First-principles data

Compound	Space group	Functional	Result
Hf₄Ti₂Ga₃C₃	C2/c	DFT (r2SCAN)	number of electrons in occupied 5d states per Hf atom 2.9; number of electrons in occupied 3d states per Ti atom 2.8; Ti 3d-band center vs. E_F (occupied states) -2.20 eV; number of electrons in occupied 4s states per Ga atom 1.2; Ga 4s-band center vs. E_F (occupied states) -6.01 eV; number of electrons in occupied 4p states per Ga atom 2.3
LiPdAl₂	Fm-3m	DFT (r2SCAN)	number of electrons in occupied 4d states per Pd atom 9.3; Pd 4d-band center vs. E_F (occupied states) -4.34 eV; number of electrons in occupied 3p states per Al atom 2.4; Al 3p-band center vs. E_F (occupied states) -3.52 eV
K₂CuNbSe₄	Fddd	r2SCAN+rVV10	number of electrons in occupied 3p states per K atom 6.0; normalized first moment of the occupied K 3p projected density of states about the VBM -13.71 eV; number of electrons in occupied 3d states per Cu atom 9.7; normalized first moment of the occupied Cu 3d projected density of states about the VBM -1.91 eV; number of electrons in occupied 4d states per Nb atom 4.1; number of electrons in occupied 4p states per Se atom 4.7
BaY₂In₂	P4/mbm	DFT (r2SCAN)	number of electrons in occupied 5p states per Ba atom 5.9; Ba 5p-band center vs. E_F (occupied states) -14.57 eV; number of electrons in occupied 4d states per Y atom 2.1; Y 4d-band center vs. E_F (occupied states) -1.61 eV; number of electrons in occupied 5s states per In atom 1.3; In 5s-band center vs. E_F (occupied states) -5.55 eV
Y₆Co₂In	Immm	DFT (r2SCAN)	number of electrons in occupied 5p states per In atom 2.7; In 5p-band center vs. E_F (occupied states) -1.63 eV
ThFe₂Al₁₀	Cmcm	DFT (r2SCAN)	number of electrons in occupied 3p states per Al atom 2.1; Al 3p-band center vs. E_F (occupied states) -4.07 eV
KNa₂NpO₄	Fmmm	r2SCAN+U	number of electrons in occupied 3p states per K atom 5.9; normalized first moment of the occupied K 3p projected density of states about the VBM -12.90 eV; number of electrons in occupied 6d states per Np atom 1.6; normalized first moment of the occupied Np 6d projected density of states about the VBM -3.61 eV; number of electrons in occupied 5f states per Np atom 3.7; normalized first moment of the occupied Np 5f projected density of states about the VBM -1.50 eV
ScCu₄Zn₂Al	R-3m	DFT (r2SCAN)	number of electrons in occupied 3d states per Sc atom 2.2; Sc 3d-band center vs. E_F (occupied states) -2.30 eV; number of electrons in occupied 3d states per Cu atom 9.7; Cu 3d-band center vs. E_F (occupied states) -3.65 eV; number of electrons in occupied 3d states per Zn atom 10; Zn 3d-band center vs. E_F (occupied states) -7.63 eV
rhombohedral K₂Sn₂O₃	-	DFT (r2SCAN)	number of electrons in occupied 3p states per K atom 6.0; normalized first moment of the occupied K 3p projected density of states about the VBM -14.25 eV; number of electrons in occupied 5s states per Sn atom 1.3; normalized first moment of the occupied Sn 5s projected density of states about the VBM -5.41 eV; number of electrons in occupied 5p states per Sn atom 1.4; normalized first moment of the occupied Sn 5p projected density of states about the VBM -3.51 eV
La₂CuAg	Pmn2₁	DFT (r2SCAN)	number of electrons in occupied 5d states per La atom 2.3; La 5d-band center vs. E_F (occupied states) -1.58 eV; number of electrons in occupied 4f states per La atom 0.1; La 4f-band center vs. E_F (occupied states) -1.58 eV; number of electrons in occupied 3d states per Cu atom 9.7; Cu 3d-band center vs. E_F (occupied states) -3.08 eV
Ga2AlTe3	C2/m	r2SCAN+rVV10	number of electrons in occupied 5p states per Te atom 4.2; normalized first moment of the occupied Te 5p projected density of states about the VBM -2.65 eV
La₉In₄C	I4/m	DFT (r2SCAN)	number of electrons in occupied 5p states per In atom 2.2; In 5p-band center vs. E_F (occupied states) -1.19 eV; number of electrons in occupied 2p states per C atom 3.1; C 2p-band center vs. E_F (occupied states) -1.83 eV
Nb₂Mn₄Ga₃C₃	C2/c	DFT (r2SCAN)	number of electrons in occupied 4d states per Nb atom 4.2; Nb 4d-band center vs. E_F (occupied states) -3.43 eV; number of electrons in occupied 3d states per Mn atom 5.6; Mn 3d-band center vs. E_F (occupied states) -2.97 eV; number of electrons in occupied 4s states per Ga atom 1.1; Ga 4s-band center vs. E_F (occupied states) -7.13 eV
DyAuIn	P-62m	DFT (r2SCAN)	number of electrons in occupied 5p states per In atom 2.4; In 5p-band center vs. E_F (occupied states) -2.83 eV
Sr₂RhAuIn₄	Amm2	DFT (r2SCAN)	number of electrons in occupied 4d states per Rh atom 8.6; Rh 4d-band center vs. E_F (occupied states) -1.98 eV; number of electrons in occupied 5d states per Au atom 9.6; Au 5d-band center vs. E_F (occupied states) -5.09 eV; number of electrons in occupied 5s states per In atom 1.3; In 5s-band center vs. E_F (occupied states) -5.56 eV
Ra₂NH	P-3m1	r2SCAN+rVV10	number of electrons in occupied 2p states per N atom 4.8; normalized first moment of the occupied N 2p projected density of states about the VBM -0.51 eV; number of electrons in occupied 1s states per H atom 1.7; normalized first moment of the occupied H 1s projected density of states about the VBM -2.66 eV
C₈H₁₀O₈	P2₁/c	r2SCAN+rVV10	number of electrons in occupied 2p states per C atom 2.4; normalized first moment of the occupied C 2p projected density of states about the VBM -5.58 eV; number of electrons in occupied 1s states per H atom 0.4; normalized first moment of the occupied H 1s projected density of states about the VBM -7.69 eV; number of electrons in occupied 2p states per O atom 4.7; normalized first moment of the occupied O 2p projected density of states about the VBM -4.84 eV
La2OS2	Cmc21	DFT (r2SCAN)	number of electrons in occupied 5d states per La atom 1.5; normalized first moment of the occupied La 5d projected density of states about the VBM -2.28 eV; number of electrons in occupied 4f states per La atom 0.2; normalized first moment of the occupied La 4f projected density of states about the VBM -1.18 eV; number of electrons in occupied 2p states per O atom 4.7; normalized first moment of the occupied O 2p projected density of states about the VBM -1.92 eV
RbAgMnBr6	P312	r2SCAN+U+rVV10	number of electrons in occupied 4p states per Rb atom 6.0; normalized first moment of the occupied Rb 4p projected density of states about the VBM -9.58 eV; number of electrons in occupied 4d states per Ag atom 9.5; normalized first moment of the occupied Ag 4d projected density of states about the VBM -3.87 eV; number of electrons in occupied 3d states per Mn atom 5.2; normalized first moment of the occupied Mn 3d projected density of states about the VBM -3.28 eV
Ni₂IrTe₆	P-31m	r2SCAN+rVV10	number of electrons in occupied 3d states per Ni atom 8.8; Ni 3d-band center vs. E_F (occupied states) -2.53 eV; number of electrons in occupied 5d states per Ir atom 8.1; Ir 5d-band center vs. E_F (occupied states) -3.02 eV; number of electrons in occupied 5s states per Te atom 1.9; Te 5s-band center vs. E_F (occupied states) -11.74 eV
rutile SnO2	P42/mnm	DFT (r2SCAN)	number of electrons in occupied 5s states per Sn atom 0.6; normalized first moment of the occupied Sn 5s projected density of states about the VBM -6.66 eV; number of electrons in occupied 5p states per Sn atom 0.9; normalized first moment of the occupied Sn 5p projected density of states about the VBM -3.89 eV; number of electrons in occupied 2p states per O atom 5.0; normalized first moment of the occupied O 2p projected density of states about the VBM -2.45 eV
HfRuZn₄	F-43m	DFT (r2SCAN)	number of electrons in occupied 5d states per Hf atom 3.5; normalized first moment of the occupied Hf 5d projected density of states about the VBM -2.84 eV; number of electrons in occupied 4d states per Ru atom 7.7; normalized first moment of the occupied Ru 4d projected density of states about the VBM -2.20 eV; number of electrons in occupied 3d states per Zn atom 9.9; normalized first moment of the occupied Zn 3d projected density of states about the VBM -7.99 eV
Mg8Bi	I4/mmm	DFT (r2SCAN)	number of electrons in occupied 6s states per Bi atom 2.0; Bi 6s-band center vs. E_F (occupied states) -11.55 eV; number of electrons in occupied 6p states per Bi atom 4.6; Bi 6p-band center vs. E_F (occupied states) -3.34 eV
ScTiN₂	P4/mmm	DFT (r2SCAN)	number of electrons in occupied 3d states per Sc atom 1.5; Sc 3d-band center vs. E_F (occupied states) -4.36 eV; number of electrons in occupied 3d states per Ti atom 2.4; Ti 3d-band center vs. E_F (occupied states) -3.78 eV; number of electrons in occupied 2p states per N atom 4.2; N 2p-band center vs. E_F (occupied states) -4.63 eV